Calculated properties

Rb2Cu3AcF12 (R-3m) by r²SCAN => size of the spin moment per copper atom with spin-orbit interaction included 0.95 μB, total spin magnetic moment with spin-orbit coupling 3.99 μB per formula unit
Hf2VPtN (P4/mmm) by r²SCAN => size of the spin moment per vanadium atom with spin-orbit interaction included 1.42 μB
Zr5Co2Bi2 (Cmce) by r²SCAN => size of the spin moment per cobalt atom with spin-orbit interaction included 0.63 μB
YScSb (I4/mmm) by r2SCAN+rVV10 => size of the spin moment per yttrium atom with spin-orbit interaction included 0.24 μB, size of the spin moment per scandium atom with spin-orbit interaction included 0.62 μB, total spin magnetic moment with spin-orbit coupling 1.45 μB per formula unit
Mn2RhIr (I4/mmm) by r²SCAN => size of the spin moment per manganese atom with spin-orbit interaction included 3.52 μB
MnFe2AuN (P4/mmm) by r²SCAN => size of the spin moment per manganese atom with spin-orbit interaction included 3.26 μB, size of the spin moment per iron atom with spin-orbit interaction included 2.58 μB, total spin magnetic moment with spin-orbit coupling 9.06 μB per formula unit
Fe2Pd4Au3 (C2/m) by r²SCAN => size of the spin moment per iron atom with spin-orbit interaction included 3.40 μB, size of the spin moment per palladium atom with spin-orbit interaction included 0.21 μB, total spin magnetic moment with spin-orbit coupling 7.44 μB per formula unit
YbSb2S4 (Pnma) by r²SCAN => size of the spin moment per ytterbium atom with spin-orbit interaction included 0.39 μB
TlPu(AsO4)2 (C2/m) by r²SCAN => size of the spin moment per plutonium atom with spin-orbit interaction included 2.59 μB, total spin magnetic moment with spin-orbit coupling 2.85 μB per formula unit
MnPd5Sn3 (P63/mcm) by r²SCAN => size of the spin moment per manganese atom with spin-orbit interaction included 4.04 μB, total spin magnetic moment with spin-orbit coupling 4.02 μB per formula unit
MgTaCoRu (F-43m) by r²SCAN => size of the spin moment per cobalt atom with spin-orbit interaction included 0.76 μB
Rb2PaPuO6 (P4/mmm) by r²SCAN => size of the spin moment per plutonium atom with spin-orbit interaction included 2.56 μB
RbYPuBr6 (P-31c) by r2SCAN+rVV10 => size of the spin moment per plutonium atom with spin-orbit interaction included 5.28 μB, total spin magnetic moment with spin-orbit coupling 5.86 μB per formula unit
Ce3PuO8 (Cmmm) by r²SCAN => size of the spin moment per plutonium atom with spin-orbit interaction included 3.42 μB, total spin magnetic moment with spin-orbit coupling 3.84 μB per formula unit
CoSnF6 (R-3) by r2SCAN+U => size of the spin moment per cobalt atom with spin-orbit interaction included 2.66 μB
K2Pd2US4 (C2/m) by r²SCAN => size of the spin moment per uranium atom with spin-orbit interaction included 1.21 μB
UNiP2 (I4/mmm) by r²SCAN => size of the spin moment per uranium atom with spin-orbit interaction included 1.64 μB, size of the spin moment per nickel atom with spin-orbit interaction included 0.43 μB, total spin magnetic moment with spin-orbit coupling 1.35 μB per formula unit
pyrochlore In2Ir2O7 by r²SCAN => size of the spin moment per iridium atom with spin-orbit interaction included 0.40 μB, total spin magnetic moment with spin-orbit coupling 1.68 μB per formula unit
PuGe3 (Pm-3m) by r²SCAN => size of the spin moment per plutonium atom with spin-orbit interaction included 4.58 μB
Ca3OsN3 (Cmcm) by r²SCAN => size of the spin moment per osmium atom with spin-orbit interaction included 0.27 μB
Ra2YbAg5S6 (C2/m) by r²SCAN => size of the spin moment per ytterbium atom with spin-orbit interaction included 0.51 μB, total spin magnetic moment with spin-orbit coupling 0.67 μB per formula unit
MnPt5Bi (P4/mmm) by r²SCAN => size of the spin moment per manganese atom with spin-orbit interaction included 4.11 μB, total spin magnetic moment with spin-orbit coupling 4.67 μB per formula unit
CrMo2Te6 (C2/m) by r2SCAN+rVV10 => size of the spin moment per chromium atom with spin-orbit interaction included 2.95 μB
Cr2VTe4 (C2/m) by r²SCAN => size of the spin moment per chromium atom with spin-orbit interaction included 3.33 μB, size of the spin moment per vanadium atom with spin-orbit interaction included 2.46 μB, size of the spin moment per tellurium atom with spin-orbit interaction included 0.18 μB, total spin magnetic moment with spin-orbit coupling 9.05 μB per formula unit
RbEuI3 (Cmcm) by r2SCAN+rVV10 => size of the spin moment per europium atom with spin-orbit interaction included 6.91 μB, total spin magnetic moment with spin-orbit coupling 6.98 μB per formula unit
PbAmI4 (C2/m) by r2SCAN+rVV10 => size of the spin moment per americium atom with spin-orbit interaction included 6.50 μB
K2Ag2PaSe4 (C2/m) by r2SCAN+rVV10 => size of the spin moment per protactinium atom with spin-orbit interaction included 0.90 μB
RaMn2Sb2 (I4/mmm) by r2SCAN+rVV10 => size of the spin moment per manganese atom with spin-orbit interaction included 4.15 μB
Fr2AmCl6 (I4/mmm) by r2SCAN+rVV10 => size of the spin moment per americium atom with spin-orbit interaction included 4.84 μB, total spin magnetic moment with spin-orbit coupling 4.85 μB per formula unit
TiAu3Zn5 (P63/mcm) by r²SCAN => size of the spin moment per titanium atom with spin-orbit interaction included 0.60 μB
NaTl2VBr6 (R-3) by r2SCAN+U+rVV10 => size of the spin moment per vanadium atom with spin-orbit interaction included 1.84 μB, total spin magnetic moment with spin-orbit coupling 2.00 μB per formula unit
BaNiPu2N4 (Cmcm) by r²SCAN => size of the spin moment per nickel atom with spin-orbit interaction included 0.95 μB, size of the spin moment per plutonium atom with spin-orbit interaction included 3.28 μB, size of the spin moment per nitrogen atom with spin-orbit interaction included 0.26 μB, total spin magnetic moment with spin-orbit coupling 5.71 μB per formula unit